Task: estimate the r2SCAN+rVV10 result for a (111)-oriented surface of LaIr (#63).
Answer: surface energy 1.20 J/m^2

Task: estimate the PET-OMat-S+D3(BJ) (machine-learned potential) result for Cu2MgGeTe4 (#121).
Answer: cell volume per atom 27.8 Å³/atom

Q: What does r2SCAN+rVV10 give for NiScInTe3 (#63)?
A: The mean Bader basin volume V_Bader of Ni is 15.0 Å^3, the mean Bader basin volume V_Bader of Sc is 11.5 Å^3, the mean Bader basin volume V_Bader of In is 24.1 Å^3 and the mean Bader basin volume V_Bader of Te is 34.7 Å^3.

Task: estimate the r2SCAN+rVV10 result for Ru(NH3)2(NO)Cl3 (P21/c).
Answer: mean Bader basin volume V_Bader of Ru 12.2 Å^3, mean Bader basin volume V_Bader of O 15.5 Å^3, mean Bader basin volume V_Bader of N 13.0 Å^3, mean Bader basin volume V_Bader of H 3.3 Å^3 and mean Bader basin volume V_Bader of Cl 29.9 Å^3

Task: estimate the DFT (PBEsol) result for K2TlTaSe4 (#121) (remark: without LO-TO splitting).
Answer: highest phonon wavenumber at q = 0 (without LO–TO splitting) 270 1/cm

Task: estimate the r2SCAN meta-GGA result for H_i diffusion in rocksalt titanium(IV) carbide (#225).
Answer: E_mig for 3D diffusion 0.58 eV

Q: What does r2SCAN meta-GGA give for LaGaAl2 (Amm2)?
A: The L* value is 83, the CIELAB a* is 1, the colour coordinate b* is 3 and the chroma in the CIE L*a*b* colour space is 3.

Q: What does PET-MAD-S 1.6 (machine-learned potential) give for AuCuIn4 (P4/mmm)?
A: The stiffness matrix element C44 is 24.52 GPa, the ν (Hill average) is 0.348, the polycrystalline longitudinal sound velocity is 3.194 km s⁻¹, the polycrystalline transverse sound velocity is 1.543 km s⁻¹ and the θ_D^el is 183.3 K.